Computed values

When Bi11Co2O20 in P1 is calculated with r²SCAN+U, the B/G ratio is 1.54, the longitudinal sound velocity is 3.15 km s⁻¹, the transverse sound velocity is 1.86 km s⁻¹, the Debye velocity is 2.06 km s⁻¹, the Debye characteristic temperature is 243 K and the minimum lattice thermal conductivity is 0.60 W/mK. We ran DFT (r2SCAN) on FeCo2 in Cmmm and found that its net magnetization is 2.30 T and its spin polarisation P(EF) is -62 %. When the 119Sn Mössbauer resonance in CsRbCdSn in P2_1/m is calculated with DFT (r2SCAN), the Sn IS vs. CaSnO3 or SnO2 is 2.07 mm/s, the Sn quadrupole splitting is 0.44 mm/s, the tin electric field gradient (Vzz) is -4.92 ×10²¹ V/m² and the asymmetry parameter of the electric field gradient at Sn is 0.74. When Mg2HfV in P4/nmm is calculated with DFT (r2SCAN), the mean atomic volume is 20.1 Å^3/atom.